Simulation summary

CaMg4SnBi2 (P63/mmc)
functional: r2SCAN meta-GGA
lattice thermal conductivity along the a axis at 300 K from the Boltzmann transport equation with r2SCAN: 3.35 W m⁻¹ K⁻¹
lattice thermal cond. κ_latt ∥ b (T = 300 K, r2SCAN, Boltzmann eq.): 3.35 W m⁻¹ K⁻¹
r2SCAN BTE lattice thermal conductivity along c at 300 K: 2.01 W m⁻¹ K⁻¹
phonon MFP at 50% of cumulative κL at 300 K from the Boltzmann transport equation with r2SCAN: 29.2 nm
isotopically pure average lattice thermal conductivity at 300 K (r2SCAN, BTE): 2.95 W m⁻¹ K⁻¹
proportion of heat-carrying phonon scattering due to four-phonon interactions in an r2SCAN BTE calculation at 300 K: 9.2 %